Computed values

GaInCdGeP4 in No. 82 (temperature: 300) was studied in Boltzmann equation in PET-MAD, on a structure that the potential relaxed and DFT didn't, where its coherence fraction κ_C/κ_L at 300 K (MLIP, BTE) equals 0.42 %, its 4-phonon scattering normalised by total scattering for heat-transporting modes at 300 K (phonon Boltzmann equation, MLFF) equals 11.3 %, its Λ_50 at 300 K (phonon BTE, MLIP) equals 354.4 nm, its aa component of the lattice thermal conductivity tensor at 300 K (phonon Boltzmann equation, ML interatomic potential) equals 20.83 W m-1 K-1, its b-axis lattice thermal conductivity at 300 K (machine-learned interatomic potential, phonon BTE) equals 20.83 W m-1 K-1 and its κ_L,c(300 K) from MLIP + phonon BTE equals 18.21 W m-1 K-1.
lanthanum rhodium oxide (LaRhO3) in No. 63 (temperature: 300) was studied in Boltzmann equation in PET-MAD, on a structure that the potential relaxed and DFT didn't, where its coherence fraction κ_C/κ_L at 300 K (MLIP, BTE) equals 1.25 %, its 4-phonon scattering normalised by total scattering for heat-transporting modes at 300 K (phonon Boltzmann equation, MLFF) equals 4.7 %, its Λ_50 at 300 K (phonon BTE, MLIP) equals 43.4 nm, its aa component of the lattice thermal conductivity tensor at 300 K (phonon Boltzmann equation, ML interatomic potential) equals 24.17 W m-1 K-1, its b-axis lattice thermal conductivity at 300 K (machine-learned interatomic potential, phonon BTE) equals 12.16 W m-1 K-1 and its κ_L,c(300 K) from MLIP + phonon BTE equals 17.55 W m-1 K-1. As measured, LaRhO3 (GdFeO3 type, Pnma) has a thermal conductivity of 1.5 W/(m K) (polycrystal, 300 K).